First-principles data

CuPt6Rh2 (space group #12) | DFT (r2SCAN) | Curie temperature T_C 234 K | magnetic transition temperature (MFA) 316 K | Weiss constant θ 244 K | spin-wave bandwidth 618 meV
PuRb2S4Y (space group #10) | r2SCAN+rVV10 | effective mass of electrons 10.00 m_e
Rh6ScZr (space group #123) | WC | density of states within about 0.2 eV of the Fermi energy 0.964 states/eV per atom
BaO5PtSm2 (100) (space group #127), Sm termination above 2 O | DFT (r2SCAN) (remark: The ionisation energy lies outside the usual range, so it may be wrong) | γ_surf 1.75 J/m²
Ba2Ru2Ge2N (space group C2/m) | DFT (r2SCAN) | bare intraband plasma frequency ħω_p 3.10 eV | minimum principal-axis bare plasma energy ħω_p,min 1.86 eV | lowest plasmon energy 11.84 eV | solar absorptance α_s (opaque) 54 % | daylight transmittance of a 10 nm film 39 % | width of the hyperbolic region 0.00 eV
BaCr2O8Sr (space group #148) | r2SCAN+SOC | spin-orbit-induced spin splitting in the valence band 0.00 meV | α (VB spin splitting) 0.00 eV Å | CB spin splitting 0.00 meV | conduction-band spin-splitting coefficient α 0.00 eV Å
As4Ga4HgTe (space group #160) | DFT (r2SCAN) (remark: without LO-TO splitting) | maximum zone-center phonon frequency (no LO-TO splitting) 263 cm^-1
Br6CsSnTi (space group #5) | hybrid DFT (HSE06) | size of the largest magnetic moment inside any titanium atomic sphere 0.87 μB
Ga3ITe3 (space group #62) | r2SCAN+rVV10 | shear elastic modulus 11.6 GPa | tensile modulus 28.8 GPa | Poisson's ratio σ 0.24 | density ρ 5.31 g/cm3 | bulk modulus 17.0 GPa | Ranganathan–Ostoja-Starzewski anisotropy index 1.1
Ag6Cl12Tc (space group #148) | r2SCAN+rVV10 | V/N 22.8 A^3/atom
BeLiP (space group #129), interstitial H atom (H(i)), growth conditions giving the lowest defect formation energy | r2SCAN with HSE06 band edges (remark: further charges may be stable) | defect formation enthalpy with the Fermi energy at midgap 2.16 eV
CdCl2-type Cl2Mn | r2SCAN+U+rVV10 | V/N 22.9 A^3/atom
Ge2Se2SnTe (space group #36) | hybrid DFT (HSE06) | calculated E_g (1L) 1.09 eV
SrSnS3 (space group Pnma) | DFT (r2SCAN) | hull distance 4 meV per atom | crystal binding energy relative to isolated atoms 4.08 eV per atom | density ρ 4.37 g/cm3 | ΔH_f (incl. SOC) -1.292 eV per atom
R-3m GeSb2Te4(0001) on R-3m B(10-11) | r2SCAN+rVV10 with HSE06 band edges | conduction band discontinuity ΔE_c (positive if higher in the film) -1.96 eV
L12 Rh3Zr | DFT (PBEsol) | lowest zone-center optical phonon frequency (negative if imaginary) 157.2 cm^-1 | λ 0.388 | conduction-electron mean free path at 300 K 7.463 nm
amorphous HfSiO4, S on Hf's site, mean over sites | hybrid DFT (HSE06) (remark: this method missed its lab check; a learned potential made the glass; only 1 of 6 sites gave a value) | E_t − E_V, vertical transition 0 → +1 -0.18 eV | E_CBM − ε_vert(0→+1) 6.10 eV
Ba3GeS5 (space group I4/mcm), at 300 K | r2SCAN+rVV10 | median mean free path Λ of thermal energy carriers 9.3 nm | median speed of heat-carrying phonons 2.1 km/s | median lifetime of heat-carrying phonons 3.9 ps
Ag5Au6Mn (space group #71) | DFT (r2SCAN) | NN Mn–Au separation 2.83 Å | NN Ag–Au separation 2.86 Å | Ag–Ag nearest-neighbor distance 2.88 Å
B2GaInN4 (space group #38), +3.6% [010] uniaxial strain | PET-OMat-S+D3(BJ) (machine-learned potential) | V/N 9.5 A^3/atom
AlOCl (space group Pmmn) | r2SCAN+rVV10 | lattice vibrational free energy at 50 K 70 meV per atom | lattice vibrational free energy at 100 K 69 meV per atom | lattice vibrational free energy at 200 K 61 meV per atom | lattice vibrational free energy at 298 K 46 meV per atom | lattice vibrational free energy at 600 K -34 meV per atom | lattice vibrational free energy at 1000 K -196 meV per atom
LiMgYAg (space group F-43m), 1 + 1 superlattice | DFT (PBEsol) | E_f -0.07 eV per atom
D019 ZrNi3 (space group P63/mmc) | DFT (r2SCAN) | L* value 82 | color coordinate a* 0.00 | yellowness (b*) -1 | C* 1
Ag2Cu2S4Ti (space group #121) | DFT (r2SCAN) | calculated min. direct gap 1.93 eV